Calculated properties

Formula & Functional & Shortest distance across [Å] & Interface dipole [eV] \\
\hline
tetragonal TiAlN$_{2}$(001) [rock salt (100)]/zinc-blende AlSb(100) interface & r2SCAN+rVV10 & 2.02 & -2.51 \\
Ta5N6(10-10) deposited on Cu2ZnGeS4(001) & r2SCAN+rVV10 & 2.03 & -0.47 \\